Calculated properties

| formula | symmetry | functional | bulk modulus [GPa] |
|---|---|---|---|
| triclinic Cu6Ge5O14(SO4) | P1 | r²SCAN+U | 52 |
| tetragonal PtSO4 | P4_2/m | r2SCAN | 37 |